Computed values

Tl3PbPu2Te6 (space group C2/m, no. 12) / r2SCAN+rVV10 / enthalpy of formation -0.82 eV per atom
Sr2In2O2S3 (space group C2/m) / MACE-MPA-0 (machine-learned potential) / enthalpy of formation -1.65 eV per atom
Cd4Se3S (space group I-42m) / DFT-r2SCAN / enthalpy of formation -0.77 eV per atom
Fe13Sn2 (space group P-1, no. 2) / DFT-r2SCAN / enthalpy of formation 0.05 eV per atom
CsK2Au3Bi2 (space group R-3m, no. 166) / DFT-PBEsol / enthalpy of formation -0.35 eV per atom
ZrPd2Ga (space group Fm-3m) / DFT-r2SCAN / enthalpy of formation -0.75 eV per atom
ordered Ti2Ge0.5Si0.5 (space group I422, no. 97) / RPA@r2SCAN / enthalpy of formation -0.62 eV per atom
Tl4CdPu3O12 (space group Im-3m) / r2SCAN+U / enthalpy of formation -1.96 eV per atom